WC predicts that monoclinic Co1 Ni2 Rh1 Ru1 (space group Cm) (remark: doubtful: it includes the strain energy of another functional's geometry) has an energy of mixing from RuRhCo3 and RuRhNi3 in the Cm structure of 16.92 meV/atom.